Simulation summary

[r2SCAN+rVV10] C4H10ClNO (space group P-1): mean Bader basin volume (C) = 8.2 Å³, mean Bader basin volume (H) = 5.3 Å³, mean Bader basin volume (O) = 14.5 Å³, mean Bader basin volume (N) = 12.4 Å³, mean Bader basin volume (Cl) = 35.5 Å³
[r2SCAN] Y₄RuIr (space group C2/c, #15): mean Bader basin volume (Y) = 19.6 Å³, mean Bader basin volume (Ru) = 31.4 Å³, mean Bader basin volume (Ir) = 40.9 Å³
[r2SCAN] MoB (space group I4₁/amd, #141): mean Bader basin volume (Mo) = 12.5 Å³, mean Bader basin volume (B) = 8.1 Å³
[r2SCAN] Hf₄Ru₅Al (space group P4/mmm, #123): mean Bader basin volume (Hf) = 12.6 Å³, mean Bader basin volume (Ru) = 20.9 Å³, mean Bader basin volume (Al) = 7.0 Å³
[r2SCAN] Co₃Ga₄ (space group C2/m, #12): mean Bader basin volume (Co) = 12.3 Å³, mean Bader basin volume (Ga) = 13.8 Å³
[r2SCAN+rVV10] 4H-SnS₂ (space group P6₃mc, #186): mean Bader basin volume (Sn) = 14.4 Å³, mean Bader basin volume (S) = 27.4 Å³
[r2SCAN] Ba₁₂InSi₅ (space group Immm, #71): mean Bader basin volume (Ba) = 36.6 Å³, mean Bader basin volume (In) = 73.1 Å³, mean Bader basin volume (Si) = 42.9 Å³
[r2SCAN] La₆IrO₁₂ (space group R3̄, #148): mean Bader basin volume (La) = 19.0 Å³, mean Bader basin volume (Ir) = 11.2 Å³, mean Bader basin volume (O) = 15.0 Å³
[r2SCAN+U+rVV10] C₈H₈Cu₃Na₂O₁₆ (space group P1̄, #2): mean Bader basin volume (Na) = 8.2 Å³, mean Bader basin volume (Cu) = 9.3 Å³, mean Bader basin volume (H) = 6.9 Å³, mean Bader basin volume (C) = 6.4 Å³, mean Bader basin volume (O) = 15.5 Å³
[r2SCAN] HfFeB₄ (space group Pbam, #55): mean Bader basin volume (Hf) = 11.2 Å³, mean Bader basin volume (Fe) = 9.1 Å³, mean Bader basin volume (B) = 7.9 Å³
[r2SCAN] K₂Hg(BrO₃)₂(NO₃)₂ (space group Pnnm, #58): mean Bader basin volume (K) = 19.3 Å³, mean Bader basin volume (Hg) = 17.9 Å³, mean Bader basin volume (N) = 5.5 Å³, mean Bader basin volume (Br) = 15.9 Å³, mean Bader basin volume (O) = 15.6 Å³
[r2SCAN] SrIrGe (space group P2₁3, #198): mean Bader basin volume (Sr) = 19.9 Å³, mean Bader basin volume (Ir) = 30.4 Å³, mean Bader basin volume (Ge) = 21.6 Å³
[r2SCAN] Sr2AgCuSe2F2 (space group P-4m2): mean Bader basin volume (Ag) = 19.0 Å³, mean Bader basin volume (Sr) = 17.2 Å³, mean Bader basin volume (Cu) = 14.7 Å³, mean Bader basin volume (Se) = 28.8 Å³, mean Bader basin volume (F) = 14.0 Å³
[r2SCAN] Ce₂Ir₄GeSi₃ (space group P4̄m2, #115): mean Bader basin volume (Ce) = 18.6 Å³, mean Bader basin volume (Ir) = 22.3 Å³, mean Bader basin volume (Ge) = 13.6 Å³, mean Bader basin volume (Si) = 11.1 Å³
[r2SCAN] La₉Al₃O₂ (space group P3̄m1, #164): mean Bader basin volume (La) = 27.0 Å³, mean Bader basin volume (Al) = 38.9 Å³, mean Bader basin volume (O) = 12.0 Å³
[r2SCAN] MgPtZn (space group P-62m): mean Bader basin volume (Mg) = 6.0 Å³, mean Bader basin volume (Pt) = 29.6 Å³, mean Bader basin volume (Zn) = 14.1 Å³
[r2SCAN+rVV10] C₄H₆N₄O (space group P2₁/c, #14): mean Bader basin volume (C) = 7.1 Å³, mean Bader basin volume (H) = 3.3 Å³, mean Bader basin volume (O) = 16.5 Å³, mean Bader basin volume (N) = 14.2 Å³
[r2SCAN+rVV10] RaZnS₂ (space group Cmcm, #63): mean Bader basin volume (Ra) = 29.6 Å³, mean Bader basin volume (Zn) = 13.3 Å³, mean Bader basin volume (S) = 29.8 Å³
[r2SCAN+rVV10] PtCOCl₂ (space group P4₂/m, #84): mean Bader basin volume (Pt) = 21.2 Å³, mean Bader basin volume (C) = 9.3 Å³, mean Bader basin volume (O) = 19.1 Å³, mean Bader basin volume (Cl) = 27.2 Å³
[r2SCAN+rVV10] C₁₂H₆N₂O₉Re₂ (space group P1̄, #2): mean Bader basin volume (Re) = 15.2 Å³, mean Bader basin volume (C) = 10.0 Å³, mean Bader basin volume (O) = 19.5 Å³, mean Bader basin volume (N) = 13.9 Å³, mean Bader basin volume (H) = 5.6 Å³
[r2SCAN] Hf₄GeAs₇ (space group Pm, #6): mean Bader basin volume (Hf) = 13.5 Å³, mean Bader basin volume (Ge) = 18.0 Å³, mean Bader basin volume (As) = 21.7 Å³
[r2SCAN] La4IrCu (space group P21/m): mean Bader basin volume (La) = 28.6 Å³, mean Bader basin volume (Ir) = 34.1 Å³, mean Bader basin volume (Cu) = 29.8 Å³
[r2SCAN+rVV10] CaMnTe₂ (space group P3̄m1, #164): mean Bader basin volume (Ca) = 14.4 Å³, mean Bader basin volume (Mn) = 14.3 Å³, mean Bader basin volume (Te) = 42.0 Å³
[r2SCAN] AgF₃ (space group Pnma, #62): mean Bader basin volume (Ag) = 12.2 Å³, mean Bader basin volume (F) = 15.4 Å³